Calculated properties

Within PBEsol, Mg4IrPtAl2 in P-6m2 is found to have a density of states within about 0.2 eV of the Fermi level of 0.433 states/eV per atom, a shear modulus (Hill average) of 47.26 GPa, a Young's modulus (Hill average) of 122.1 GPa, an elastic constant C11 of 183.7 GPa, an elastic constant C12 of 92.15 GPa and an elastic constant C13 of 59.00 GPa. Rb2K3BaBr6 in C2/m was studied in r²SCAN+rVV10, where its interband ε2 (0.5 eV) equals 1.0, its interband ε2 (0.75 eV) equals 0.41, its interband ε2 (1 eV) equals 0.29, its interband ε2 (1.25 eV) equals 0.49, its interband ε2 (1.5 eV) equals 1.0 and its interband ε2 (2 eV) equals 0.56. Within r²SCAN, Cu3V2O8 in P21/c is found to have a distance to the next valence band of its spin of 0.12 eV. Rb2WF7 in C2/c was studied in r²SCAN+U, where its energy above hull equals 18 meV/atom and its density equals 4.77 g/cm³. Within r²SCAN with HSE06 band edges, a fluorine atom occupying an oxygen lattice site (FO) in scheelite-type LaAsO4 (in the growth that favours it most) is found to have a formation energy with Fermi level in mid gap of 1.23 eV. Within r²SCAN, NbWB2 in Amm2 is found to have a volume of 11 Å³/atom. Within PBEsol, Li2YO6I in R-3 (at 8 GPa) is found to have a lowest optical phonon at the zone centre (negative if imaginary) of 162.6 cm⁻¹, a mean electronic relative permittivity of 3.732, a long-wavelength refractive index (mean over directions) of 1.932 and a birefringence (extraordinary less ordinary index) of 0.029. Ta2B in I4/mcm (-1.5% uniaxial strain along [100]) was studied in r²SCAN-L, where its density of states within about 0.2 eV of the Fermi level equals 0.456 states/eV per atom.